We ran r2SCAN+U on NaYNiWO6 (space group P21) and found that its magnetic moment is 0.00 μB per formula unit.